Calculated properties

AsNiTa (space group Pnma); r2SCAN; tantalum electric field gradient (V$_{zz}$): 4.77 ×10²¹ V/m²; electric field gradient asymmetry η at the tantalum nucleus: 0.71; magnitude of the Ta quadrupole coupling constant: 366 MHz; position of the highest-frequency peak in the tantalum NQR spectrum: 74.2 MHz; nickel electric field gradient (V$_{zz}$): 1.55 ×10²¹ V/m²; electric field gradient asymmetry η at the nickel nucleus: 0.64
Ga$_3$V$_2$Zr$_3$ (space group P6$_3$/mcm); r2SCAN; zirconium electric field gradient (V$_{zz}$): -5.99 ×10²¹ V/m²; electric field gradient asymmetry η at the zirconium nucleus: 0.21; magnitude of the Zr quadrupole coupling constant: 25.5 MHz; position of the highest-frequency peak in the zirconium NQR spectrum: 7.58 MHz; vanadium electric field gradient (V$_{zz}$): -3.38 ×10²¹ V/m²; electric field gradient asymmetry η at the vanadium nucleus: 0.07
Cd$_2$MgO$_3$ (space group Cc); r2SCAN; magnesium electric field gradient (V$_{zz}$): -0.25 ×10²¹ V/m²; electric field gradient asymmetry η at the magnesium nucleus: 0.28; magnitude of the Mg quadrupole coupling constant: 1.21 MHz; position of the highest-frequency peak in the magnesium NQR spectrum: 0.359 MHz
C$_4$F$_2$KO$_2$ (space group P2/c); r2SCAN; potassium electric field gradient (V$_{zz}$): 1.50 ×10²¹ V/m²; electric field gradient asymmetry η at the potassium nucleus: 0.12; magnitude of the K quadrupole coupling constant: 2.18 MHz; position of the highest-frequency peak in the potassium NQR spectrum: 1.09 MHz